DFT results

When chalcopyrite CdSiSb2 is calculated with DFT-r2SCAN, the unit cell volume is 485.1 Å³ and the number of atoms in the cell is 16. When TiNi4Ga (Cmmm, #65) is calculated with DFT (LDA), the unit cell volume is 143.2 Å³ and the number of formula units Z is 2. We ran PET-OMAD-S (machine-learned potential) on ordered In1.5Ga0.5AsBi (R3m, #160) and found that its unit cell volume (hexagonal axes) is 752.5 Å³ and its number of atoms in the cell is 24. When SrZrSb (P4/nmm, #129) is calculated with r²SCAN+rVV10, the unit cell volume is 174.6 Å³, the number of atoms in the cell is 6 and the volume per atom is 29.10 Å³. We ran DFT-r2SCAN on Ti3GeC (Cmcm, #63) and found that its unit cell volume is 277.0 Å³, its number of atoms in the cell is 20 and its volume per atom is 13.85 Å³. When Ca3ZnAl3Cd2 (P-62m, #189) is calculated with SevenNet-0 (machine-learned potential) (remark: doubtful: it relaxed to a cell whose proportions differ from the given one's by over 8%), the unit cell volume (Z = 1) is 208.6 Å³. We ran PET-OMAD-S (machine-learned potential) on Y2AgSn (P4/mmm, #123) and found that its unit cell volume is 97.07 Å³ and its number of atoms in the cell is 4. We ran r²SCAN+U on Mo19O48 (P1, #1) and found that its unit cell volume (Z = 1) is 1207 Å³ and its volume per atom is 18.01 Å³. When NaCuHgSiS4 (I-4, #82) is calculated with HSE12s, the unit cell volume is 347.4 Å³, the number of atoms in the cell is 16 and the volume per atom is 21.71 Å³. We ran PET-OMAD-S+D3(BJ) (machine-learned potential) on GaAl2AsSb2 (I-4m2, #119) and found that its unit cell volume is 310.6 Å³ and its number of atoms in the cell is 12. When trigonal barium disilicide (P-3m1, #164) is calculated with PET-OMat-S (machine-learned potential), the unit cell volume is 77.22 Å³ and the number of atoms in the cell is 3. We ran SevenNet-l3i5 (machine-learned potential) on NiCuGa (Amm2) and found that its unit cell volume is 172.7 Å³, its number of formula units Z is 4 and its volume per atom is 14.39 Å³. We ran DFT-r2SCAN on BaPdPt2 (R-3m, #166) and found that its unit cell volume (hexagonal axes, 36 atoms) is 729.4 Å³ and its volume per atom is 20.26 Å³. When Ni6SbTe2 (I4mm) is calculated with DFT-PBEsol, the unit cell volume (Z = 2) is 266.7 Å³ and the volume per atom is 14.82 Å³. We ran r²SCAN+rVV10 on WRhNi4 (F-43m, #216) and found that its unit cell volume (Z = 4) is 276.1 Å³. When Sc4S (R-3m, #166) is calculated with DFT-r2SCAN, the unit cell volume (hexagonal axes, 15 atoms) is 342.5 Å³ and the volume per atom is 22.83 Å³. We ran DFT-r2SCAN on Ca2La3H13 (C2/m) and found that its unit cell volume is 417.6 Å³ and its number of formula units Z is 2. When TiV2Al (P42/mmc, #131) is calculated with DFT-PBE, the unit cell volume (Z = 2) is 118.6 Å³. We ran DFT-r2SCAN on Mo2IrPt (Pmma) and found that its unit cell volume (Z = 2) is 119.4 Å³ and its volume per atom is 14.92 Å³. We ran PBE0 on indium niobate (P2/c, #13) and found that its unit cell volume (12 atoms) is 144.1 Å³ and its volume per atom is 12.01 Å³. When CaMg4Cu (Pmma, #51) is calculated with DFT-r2SCAN, the unit cell volume is 277.6 Å³ and the number of atoms in the cell is 12. We ran DFT-r2SCAN on ZrNb2C3 (Immm, #71) and found that its unit cell volume (12 atoms) is 141.5 Å³. When CsNa2SbSe3S (Cm, #8) is calculated with DFT-r2SCAN, the unit cell volume (16 atoms) is 525.9 Å³ and the volume per atom is 32.87 Å³. We ran r²SCAN+SOC on HfTaPd10 (C2/m, #12) and found that its unit cell volume (Z = 2) is 368.4 Å³.